Computed values

r²SCAN gives Y3PdZn2 (P4/mmm, no. 123) a second-order elastic constant C11 of 120 GPa, a second-order elastic constant C12 of 53.5 GPa, a second-order elastic constant C13 of 53.4 GPa, a second-order elastic constant C33 of 107 GPa, a second-order elastic constant C44 of 38.8 GPa and a second-order elastic constant C66 of 44.2 GPa.
r2SCAN+rVV10 gives Ba7SrPd3 (Cm, no. 8) a second-order elastic constant C11 of 24.2 GPa, a second-order elastic constant C12 of 6.3 GPa, a second-order elastic constant C13 of 5.7 GPa, a second-order elastic constant C22 of 25.8 GPa, a second-order elastic constant C23 of 8.3 GPa and a second-order elastic constant C33 of 26.3 GPa.
r2SCAN+rVV10 gives C6H14Cl3N2NaO8 (P-1, no. 2) a second-order elastic constant C45 of 0.0 GPa, a second-order elastic constant C46 of -0.7 GPa and a second-order elastic constant C56 of -0.5 GPa.
r2SCAN+rVV10 gives Bi2SnSe4 (Cmcm, no. 63) a second-order elastic constant C11 of 91.0 GPa, a second-order elastic constant C12 of 31.0 GPa, a second-order elastic constant C13 of 24.3 GPa, a second-order elastic constant C22 of 60.6 GPa, a second-order elastic constant C23 of 32.3 GPa and a second-order elastic constant C33 of 66.8 GPa.
r²SCAN predicts that fergusonite LaNbO4 has a second-order elastic constant C11 of 171 GPa, a second-order elastic constant C12 of 49.1 GPa, a second-order elastic constant C13 of 107 GPa, a second-order elastic constant C22 of 169 GPa, a second-order elastic constant C23 of 91.3 GPa and a second-order elastic constant C33 of 239 GPa.
r²SCAN predicts that Ta6NbMo (Cmmm) has a second-order elastic constant C44 of 64.7 GPa, a second-order elastic constant C55 of 63.3 GPa and a second-order elastic constant C66 of 56.8 GPa.
r²SCAN predicts that ordered Hf0.8Zr0.2Fe (P4/mmm, no. 123) has a second-order elastic constant C11 of 279 GPa, a second-order elastic constant C12 of 82.6 GPa, a second-order elastic constant C13 of 75.6 GPa, a second-order elastic constant C33 of 321 GPa, a second-order elastic constant C44 of 62.5 GPa and a second-order elastic constant C66 of 67.9 GPa.
r2SCAN+rVV10 predicts that ordered HfSe1.5S0.5 (Pmn21, no. 31) has a second-order elastic constant C11 of 129 GPa, a second-order elastic constant C12 of 26.1 GPa, a second-order elastic constant C13 of 8.4 GPa, a second-order elastic constant C22 of 129 GPa, a second-order elastic constant C23 of 8.5 GPa and a second-order elastic constant C33 of 34.4 GPa.
r²SCAN predicts that Sc4C7 (P21/c) has a second-order elastic constant C11 of 248 GPa, a second-order elastic constant C12 of 84.2 GPa, a second-order elastic constant C13 of 55.6 GPa, a second-order elastic constant C22 of 355 GPa, a second-order elastic constant C23 of 73.4 GPa and a second-order elastic constant C33 of 246 GPa.
r²SCAN gives Be2SnGeP4 (I-4, no. 82) a second-order elastic constant C11 of 145 GPa, a second-order elastic constant C12 of 54.3 GPa, a second-order elastic constant C13 of 53.2 GPa, a second-order elastic constant C33 of 147 GPa, a second-order elastic constant C44 of 74.4 GPa and a second-order elastic constant C66 of 75.7 GPa.
r²SCAN gives Ta5WMo6 (Immm, no. 71) a second-order elastic constant C44 of 76.7 GPa, a second-order elastic constant C55 of 132 GPa and a second-order elastic constant C66 of 76.1 GPa.
r²SCAN gives Sr6Nb7O21 (R-3, no. 148) a second-order elastic constant C15 of -27.4 GPa.
r2SCAN+rVV10 gives GeNb3Te6 (Pnma, no. 62) a second-order elastic constant C44 of 11.3 GPa, a second-order elastic constant C55 of 49.5 GPa and a second-order elastic constant C66 of 11.3 GPa.
r²SCAN predicts that LiYb2Cl5 (C2/c, no. 15) has a second-order elastic constant C11 of 54.5 GPa, a second-order elastic constant C12 of 29.2 GPa, a second-order elastic constant C13 of 31.7 GPa, a second-order elastic constant C22 of 57.9 GPa, a second-order elastic constant C23 of 29.7 GPa and a second-order elastic constant C33 of 69.4 GPa.
r²SCAN gives Er(HSO4)3-II a second-order elastic constant C46 of -0.5 GPa.
r²SCAN predicts that Ca2GeSi2 (C2/m, no. 12) has a second-order elastic constant C11 of 77.7 GPa, a second-order elastic constant C12 of 39.0 GPa, a second-order elastic constant C13 of 31.5 GPa, a second-order elastic constant C22 of 82.6 GPa, a second-order elastic constant C23 of 35.7 GPa and a second-order elastic constant C33 of 108 GPa.